HgZnSTe (#115) | DFT (r2SCAN) | volume of the unit cell (8 atoms): 216.3 Å³
GaIn2AsSb2 (#44) | DFT (PBE) | volume of the unit cell: 386.4 Å³ | number of formula units Z: 2 | volume per atom: 32.20 Å³